Within r2SCAN, LaAlGe2 in P-3m1 is found to have a 11 component of the elastic stiffness tensor in Voigt notation of 101 GPa, a 12 component of the elastic stiffness tensor in Voigt notation of 65.4 GPa, a 13 component of the elastic stiffness tensor in Voigt notation of 46.0 GPa, a 33 component of the elastic stiffness tensor in Voigt notation of 123 GPa, a 44 component of the elastic stiffness tensor in Voigt notation of 47.2 GPa and a 14 component of the elastic stiffness tensor in Voigt notation of 12.7 GPa.